{"formula": "NiC₈H₁₂S₄", "sg": "P-1", "xc": "r2SCAN+SOC", "band gap E_g including spin-orbit coupling (r2SCAN) [eV]": 0.46}
{"formula": "C₁₃H₁₄ClNO₂S₂", "sg": "P2₁", "xc": "r2SCAN+SOC", "band gap E_g including spin-orbit coupling (r2SCAN) [eV]": 2.70}
{"formula": "CuCeRbSe₃", "sg": "Cmcm", "xc": "r2SCAN+SOC", "band gap E_g including spin-orbit coupling (r2SCAN) [eV]": 0.71}
{"formula": "beta-zinc oxalate", "xc": "r2SCAN+SOC", "band gap E_g including spin-orbit coupling (r2SCAN) [eV]": 3.72}
{"formula": "C₆H₅FN₂O₂", "sg": "P2₁/c", "xc": "r2SCAN+SOC", "band gap E_g including spin-orbit coupling (r2SCAN) [eV]": 2.70}
{"formula": "Au₂MgF₈", "sg": "P2₁/c", "xc": "r2SCAN+SOC", "band gap E_g including spin-orbit coupling (r2SCAN) [eV]": 2.43}
{"formula": "Rb₂Te₃", "sg": "Immm", "xc": "r2SCAN+SOC", "band gap E_g including spin-orbit coupling (r2SCAN) [eV]": 0.82}
{"formula": "C₄H₅ON₂Br", "sg": "P-1", "xc": "r2SCAN+SOC", "band gap E_g including spin-orbit coupling (r2SCAN) [eV]": 4.11}
{"formula": "SnNa₅As₃", "sg": "P2₁/c", "xc": "r2SCAN+SOC", "band gap E_g including spin-orbit coupling (r2SCAN) [eV]": 0.95}
{"formula": "Os₂Sr₃O₁₀", "sg": "C2/m", "xc": "r2SCAN+SOC", "band gap E_g including spin-orbit coupling (r2SCAN) [eV]": 0.54}
{"formula": "Rb3AuSn4", "sg": "Pmmn", "xc": "r2SCAN+SOC", "band gap E_g including spin-orbit coupling (r2SCAN) [eV]": 0.76}
{"formula": "GaKP₂S₇", "sg": "C2", "xc": "r2SCAN+SOC", "band gap E_g including spin-orbit coupling (r2SCAN) [eV]": 2.40}